| crystal | space group | functional | result |
|---|---|---|---|
| (H3O)SbTe3O12 | #160 | the study of doping limits (r2SCAN, against HSE06's band edges) | VBM-referenced Fermi energy at the hole-doping limit 1.87 eV |
| RbInSb | #12 | the study of doping limits (r2SCAN+rVV10, against HSE06's band edges) | VBM-referenced Fermi energy at the hole-doping limit -0.94 eV; n-type pinning energy below the CBM -0.43 eV |
| Li4CdGe2TeS6 | #9 | the study of doping limits (r2SCAN+rVV10, against HSE06's band edges) | VBM-referenced Fermi energy at the hole-doping limit 1.26 eV; n-type pinning energy below the CBM 1.51 eV; lower of the n-type and p-type doping limits 1.26 eV |
| Hg3SeS2 | #9 | the study of doping limits (r2SCAN+rVV10, against HSE06's band edges) | VBM-referenced Fermi energy at the hole-doping limit 0.03 eV |
| SrLu2Se4 | Pnma | the study of doping limits (r2SCAN, against HSE06's band edges) | VBM-referenced Fermi energy at the hole-doping limit -0.54 eV; n-type pinning energy below the CBM -0.67 eV; max(n-type doping limit below CBM, p-type doping limit above VBM) -0.54 eV |
| LiAgZn4Al2O8 | #7 | the study of doping limits (r2SCAN, against HSE06's band edges) | VBM-referenced Fermi energy at the hole-doping limit 1.36 eV |
| GeSeS | P21/c | the study of doping limits (r2SCAN+rVV10, against HSE06's band edges) | VBM-referenced Fermi energy at the hole-doping limit 0.02 eV; n-type pinning energy below the CBM -0.03 eV |
| MgSe | #194 | the study of doping limits (r2SCAN, against HSE06's band edges) | VBM-referenced Fermi energy at the hole-doping limit -0.11 eV; n-type pinning energy below the CBM -0.01 eV; max(n-type doping limit below CBM, p-type doping limit above VBM) -0.01 eV |
| LaRhSe3 | #62 | the study of doping limits (r2SCAN+rVV10, against HSE06's band edges) | VBM-referenced Fermi energy at the hole-doping limit -1.13 eV; n-type pinning energy below the CBM 0.02 eV |